HSE06 + spin-orbit coupling run on Pt2TlSe3 [#164], conduction electrons finished: Seebeck coefficient at 300 K (doping 1e+18 per cm³) = -548 μV/K, Seebeck coefficient at 300 K (doping 1e+19 per cm³) = -352 μV/K, Seebeck coefficient at 300 K (doping 1e+20 per cm³) = -173 μV/K, Seebeck coefficient at 300 K (doping 1e+21 per cm³) = -59 μV/K
r2SCAN meta-GGA run on Zn4Ag2Ti [#65] finished: density = 8.02 g/cm³
r2SCAN meta-GGA run on Sn4Pd9Sr2 [#164] finished: formation energy = -0.57 eV per atom
r2SCAN meta-GGA run on VRhPd2 [Pmmn] finished: field gradient Vzz (V) = -1.08 ×10²¹ V/m², field gradient's asymmetry (V) = 0.57, quadrupole coupling size (V) = 1.36 MHz, highest NQR line (V) = 0.282 MHz, field gradient Vzz (Rh) = -4.19 ×10²¹ V/m², field gradient's asymmetry (Rh) = 0.73
Boltzmann equation in r2SCAN run on ordered Mg0.75Zn0.25Se [#31], temperature: 300 finished: mean lattice thermal conductivity at 300 K by the Boltzmann equation in r2SCAN = 12.24 W/(m K), lattice thermal conductivity in its worst direction at 300 K by the Boltzmann equation in r2SCAN = 12.14 W/(m K), ratio of the best direction's lattice thermal conductivity to the worst's at 300 K by the Boltzmann equation in r2SCAN = 1.02, mean width of the phonons, as a share of their frequency, in r2SCAN at 300 K = 0.8 %, share of the lattice thermal conductivity that is tunnelling between modes at 300 K by the Boltzmann equation in r2SCAN = 1.00 %
r2SCAN+U and HSE06 run on melilite-type V2CoK2O7 (remark: signs depend on the cell's orientation) finished: piezoelectric stress coefficient (e14) = 0.07 C/m², piezoelectric stress coefficient (e36) = -0.08 C/m²
HSE06 with r2SCAN's spin-orbit shift run on Sb2Te3/phosphorene vdW heterojunction finished: calculated lower sheet's gap = 1.55 eV, calculated upper sheet's gap = 0.718 eV
r2SCAN with HSE06 band edges run on TiN deposited on 4H-SiC(000-1) (remark: this method failed its lab check) finished: electron barrier = 0.35 eV, hole barrier = 2.79 eV
rVV10 run on rhombohedral Bi2Te3 [R-3m], at 6 GPa (remark: without LO-TO splitting) finished: highest zone-center phonon = 149 cm⁻¹; vs measured: Bi2Te3 (R-3m) at ambient pressure: highest zone-centre phonon = 134 cm⁻¹ (single crystal, 298 K, A1g Raman mode, bulk, Raman spectroscopy)
r2SCAN meta-GGA run on HfLuF7 [#4] finished: electrons per atom (filled shells, F 2p) = 5.6, band centre from the valence band top (filled shells, F 2p) = -2.14 eV
r2SCAN meta-GGA run on Sc4AsTe2Se [#10] finished: electrons per atom (filled shells, Te 5s) = 1.7, band centre from the Fermi level (filled shells, Te 5s) = -12.49 eV, electrons per atom (filled shells, Te 5p) = 4.7, band centre from the Fermi level (filled shells, Te 5p) = -4.08 eV, electrons per atom (filled shells, Se 4p) = 4.7, band centre from the Fermi level (filled shells, Se 4p) = -5.28 eV
r2SCAN+rVV10 run on C15H17N3O [#2] finished: electrons per atom (filled shells, N 2p) = 3.7, band centre from the valence band top (filled shells, N 2p) = -4.34 eV
r2SCAN meta-GGA run on MgCoZn12 [C2/m] finished: elastic constant (C46) = -0.5 GPa
rSCAN run on AlCuY2 [#225] finished: formation energy = -0.34 eV per atom
r2SCAN meta-GGA run on Lu2Mo2C3 [C2/m] finished: density = 9.78 g/cm³, energy above competing phases = 44 meV/atom, cohesive energy = 6.56 eV/atom, states at Fermi level = 0.29 per eV per atom
r2SCAN+rVV10 run on NpInNaS4 [#74] finished: mean Bader charge (Na) = 0.85 e, mean Bader charge (In) = 1.46 e, mean Bader charge (Np) = 2.08 e, mean Bader charge (S) = -1.10 e
r2SCAN with HSE06 band edges run on AgTaO3 (silver tantalate) [#167], O_{i}, in equilibrium with the host's decomposition products finished: formation energy with Fermi level at valence band top (charge 0) = 2.03 eV, formation energy with Fermi level at valence band top (charge -1) = 3.55 eV, formation energy with Fermi level at valence band top (charge -2) = 5.17 eV
r2SCAN meta-GGA run on Y6C3Te2 [#12], Te/Y site exchange, charge: 0 finished: energy to exchange two nearby atoms = 6.46 eV
r2SCAN+rVV10 run on ordered Ta0.8Nb0.2Se2 [#160] finished: field gradient Vzz (Nb) = -7.97 ×10²¹ V/m², field gradient's asymmetry (Nb) = 0.00, quadrupole coupling size (Nb) = 61.6 MHz, highest NQR line (Nb) = 10.3 MHz
r2SCAN+U run on RaEuFe2O5 [I4/mmm] finished: volume = 13.5 Å³ per atom
r2SCAN+rVV10 run on InAlSnF6 [Cm] finished: elastic constant (C44) = 15.2 GPa, elastic constant (C55) = 13.9 GPa, elastic constant (C66) = 22.7 GPa, elastic constant (C15) = -0.4 GPa, elastic constant (C25) = -0.5 GPa, elastic constant (C35) = 1.2 GPa
r2SCAN+rVV10 with HSE06 band edges run on Ba6Te3SeS2 [C2/m], K on Ba's site, site 8j at 0.25 0.33 0.73 (remark: further charges may be stable) finished: transition level above valence band (0/-1) = 0.42 eV, transition level below conduction band (0/-1) = 1.93 eV
r2SCAN meta-GGA run on LaCrSi2 [Cmcm] finished: magnetic moment = 0.00 μB per atom
r2SCAN meta-GGA run on Cd4Sn4S4TeSe3 [#42] finished: hole mass (harmonic mean over directions) = 0.408 m_e, energy of mixing from SnCdSSe and SnCdSTe in the Pmmn structure = 2.426 meV/atom
DFT-LDA run on ZrS2 [P-6m2] finished: volume = 21.0 Å³ per atom
r2SCAN+rVV10 run on Cu(111) deposited on C-terminated MoC(0001) finished: work of separation = 4.50 J/m², work of adhesion (at most twice the metal's surface energy) = 3.71 J/m², contact angle = 0 degrees, spacing = 1.48 Å
r2SCAN meta-GGA run on Os3PbBa2O12 [#8] finished: volume = 14.4 Å³ per atom
r2SCAN+U+rVV10 run on VCaK2Cl6 [#225] finished: largest spin moment within a sphere = 2.47 μB
r2SCAN meta-GGA run on AlNbB4 [#191] finished: nearest neighbours (B–B) = 1.73 Å, nearest neighbours (Al–B) = 2.37 Å, nearest neighbours (Nb–B) = 2.49 Å
DFT (PBEsol) run on Sc3As2Se [#164], same cell size and shape as Sc3As2S finished: density of states within about 0.2 eV of the Fermi level = 0.273 states/eV per atom, shear modulus (Hill average) = 65.60 GPa, Young's modulus (Hill average) = 163.9 GPa, elastic constant C11 = 191.9 GPa, elastic constant C12 = 57.70 GPa, elastic constant C13 = 78.94 GPa
r2SCAN meta-GGA run on V3Mo3Al [P-1], (100) surface, 10.2 Å film finished: surface energy = 2.76 J/m²
r2SCAN+rVV10 run on Bi2SbTe3 (0001) [#164], Te termination above Bi, Te, Bi, Te and Sb finished: work function = 4.51 eV